First-principles data

With RPA+ on HSE06's orbitals, we obtain for interstitial Cl (Cl_i) diffusion in Ga2O3 (gallium oxide) (β-phase, q = -1) (remark: this method missed its lab check) a migration energy along the [0 1 0] direction of 0.24 eV.
With HSE06, we obtain for interstitial K (K_i) diffusion in HfO2 (hafnium oxide) (space group Pca2_1) (polar orthorhombic, q = +1) a migration energy along [1 0 0] of 1.61 eV.
With HSE06, we obtain for N migration by the interstitial mechanism in ZnTe (zinc-blende, charge 0, unpaired electrons: 1) (remark: The search reached its limit of time before it had tried every likely hop, so a lower path is likelier than usual; this method missed its lab check) a migration barrier in all three dimensions of 0.87 eV.
With HSE06, we obtain for Pd migration by the interstitial mechanism in Sc2O3 (space group Ia-3) (bixbyite, charge +2, unpaired electrons: 2) (remark: If the spin changes on the way, to 0 unpaired electrons, the barrier in r2SCAN could be as low as 1.37 eV; If the spin changes on the way, to 0 unpaired electrons, the barrier in HSE06 could be as low as 1.28 eV) an energy barrier for three-dimensional migration of 2.07 eV.